DFT results

EAM (force field) gives Al [Fm-3m] a cell volume (4 atoms) of 66.43 Å³.
r²SCAN gives Al3CuP2Se2 [P-4m2] a cell volume of 168.5 Å³ and a number of formula units Z of 1.
PBEsol predicts that Ba2La4O2Sb3 [I4/mmm] has a cell volume of 648.2 Å³ and a number of atoms in the cell of 22.
PET-OMAD-S (machine-learned potential) predicts that ZrSi2C3 [P3m1] has a cell volume (12 atoms) of 146.5 Å³.
r2SCAN+U gives CrO3Si [C2/c] a cell volume of 460.8 Å³, a number of atoms in the cell of 40 and a volume per atom of 11.52 Å³.
PBE gives BLaNNi [P4/nmm] a cell volume of 104.9 Å³, a number of formula units Z of 2 and a volume per atom of 13.11 Å³.
MACE-MPA-0 (machine-learned potential) gives CN2Sc6 [C2/m] a cell volume of 297.7 Å³ and a number of formula units Z of 2.
r2SCAN+U predicts that CuFMnO5Te [Pna21] has a cell volume of 403.6 Å³ and a number of formula units Z of 4.
r²SCAN predicts that Li2SrSnS4 [I-42m] has a cell volume of 358.6 Å³ and a number of formula units Z of 2.
LDA gives MgHgBeS3 [P3m1] a cell volume (Z = 1) of 119.8 Å³ and a volume per atom of 19.96 Å³.
r2SCAN+rVV10 predicts that BaMnS2 [Cmcm] has a cell volume (16 atoms) of 398.9 Å³ and a volume per atom of 24.93 Å³.
r²SCAN gives ordered Ti3Mo0.5W1.5Al [I4mm] a cell volume of 385.5 Å³ and a number of atoms in the cell of 24.
r²SCAN predicts that AgF6HgLi2 [P1] has a cell volume (Z = 1) of 126.8 Å³.
HSE12s+SOC gives PtSb2 [Fm-3m] a cell volume of 282.8 Å³ and a number of formula units Z of 4.
r²SCAN gives NiRuSr [Imma] a cell volume (Z = 4) of 215.0 Å³.
PBEsol predicts that RuRh2Al4 [Cmmm] has a cell volume of 204.1 Å³ and a number of atoms in the cell of 14.
r2SCAN+rVV10 predicts that C3ScZr3 [P2/m] has a cell volume (Z = 4) of 417.5 Å³ and a volume per atom of 14.91 Å³.
MACE-MPA-0+D3(BJ) (machine-learned potential) predicts that CuLaOSe [P4/nmm] has a cell volume of 140.7 Å³ and a number of formula units Z of 2.
HSEsol predicts that Ca3Ni4O32S8Sr [C2] has a cell volume of 1155 Å³ and a number of formula units Z of 2.
SevenNet-l3i5 (machine-learned potential) gives AuBaSnZn2 [I4mm] a cell volume of 252.4 Å³ and a number of formula units Z of 2.
PET-OMat-S (machine-learned potential) gives AgSe2Y [P2/m] a cell volume of 213.1 Å³ and a number of formula units Z of 2.
PBE predicts that SnSi11 [Cm] has a cell volume of 560.3 Å³, a number of atoms in the cell of 24 and a volume per atom of 23.35 Å³.
PET-OMat-S+D3(BJ) (machine-learned potential) predicts that GaAl2P3 [Cc] has a cell volume of 485.5 Å³ and a number of atoms in the cell of 24.
SevenNet-0 (machine-learned potential) predicts that MgMn2S4 [Fd-3m] has a cell volume (56 atoms) of 1090 Å³ and a volume per atom of 19.47 Å³.